With r²SCAN, we obtain for SrAg<sub>2</sub> [Imma, #74] a total magnetic moment per formula unit of 0.00 μB.